At the r²SCAN level, Zn₂N (P-3m1, #164) shows a unit-cell volume of 80.82 Å³ and a number of formula units Z of 2. According to GGA-PBEsol, Zr₃Nb₃SiAs₂ (P-62m, #189) has a unit cell volume (9 atoms) of 159.3 Å³. At the EAM (force field) level, face-centered cubic Cu shows a conventional cell volume of 47.24 Å³ and a number of atoms in the cell of 4. According to GGA-PBE, TiWMoAl (F-43m, #216) has a volume of the conventional unit cell (16 atoms) of 252.0 Å³ and a volume per atom of 15.75 Å³. According to GGA-PBEsol, CsK₂Au₃Bi₂ (R-3m, #166) has a unit cell volume (hexagonal axes, 24 atoms) of 758.5 Å³ and a volume per atom of 31.60 Å³. At the r²SCAN+rVV10 level, Tl₂SrMgCl₆ (R-3, #148) shows a conventional cell volume (hexagonal axes) of 842.4 Å³ and a number of formula units Z of 3. According to r²SCAN, UNiAs₂ (P4/nmm, #129) has a unit cell volume of 146.2 Å³ and a number of atoms in the cell of 8. At the r²SCAN+SOC level, HfAuZn₄ (P6/mmm, #191) shows a cell volume of 94.13 Å³ and a number of atoms in the cell of 6. According to SevenNet-l3i5 (machine-learned potential), La₄GeSb (P2₁/m, #11) (remark: doubtful: it relaxed to a cell whose proportions differ from the given one's by over 8%) has a volume of the unit cell (12 atoms) of 389.3 Å³. At the GGA-PBEsol level, LaSBr (P4/nmm, #129) shows a cell volume V (Z = 2) of 149.7 Å³ and a volume per atom of 24.95 Å³. According to PET-OMAD-S (machine-learned potential), AlGa2N3 (Imm2) has a conventional cell volume (12 atoms) of 133.0 Å³. According to PET-OMat-S (machine-learned potential), Sn3Cd3SSe5 (P3m1) has a unit cell volume of 398.1 Å³ and a number of atoms in the cell of 12. At the r²SCAN+U level, CaCoF₅ (C2/c, #15) shows a unit cell volume of 398.2 Å³ and a number of formula units Z of 4. According to HSE, MgSnN₂ (Cmmm, #65) has a unit cell volume (16 atoms) of 230.9 Å³. According to DFT-LDA, Mg4Pt3AuSb4 (P-43m) has a unit cell volume (12 atoms) of 245.6 Å³. According to r²SCAN, Y₃Mg₃RhCu₂ (P-62m, #189) has a unit cell volume of 191.2 Å³ and a number of atoms in the cell of 9.